{"compound": "IrFe3Ru5", "space_group": "Imm2", "method": "DFT-PBEsol", "unit cell volume [Å³]": 227.1, "number of atoms in the cell": 18}
{"compound": "CoNiGeSi", "space_group": "Pmm2", "method": "DFT-PBE", "unit-cell volume [Å³]": 49.18, "number of formula units Z": 1}
{"compound": "CrF₅", "space_group": "P2₁, No. 4", "method": "r2SCAN+U+rVV10", "volume of the conventional unit cell (Z = 4) [Å³]": 305.0}
{"compound": "InAlS₃", "space_group": "C2/m, No. 12", "method": "DFT-PBEsol", "cell volume V (20 atoms) [Å³]": 411.0, "volume per atom [Å³]": 20.55}